Simulation summary

1. HfFeCl6 (C2/c): r2SCAN+U+rVV10 exfoliation energy 11.8 meV/Å², exfoliation energy 50 meV/atom, layer ionisation energy 7.18 eV
2. CrPSe2S2 (C2/m): r2SCAN+rVV10 exfoliation energy 17.5 meV/Å², exfoliation energy 62 meV/atom, layer ionisation energy 6.04 eV, layer electron affinity 4.86 eV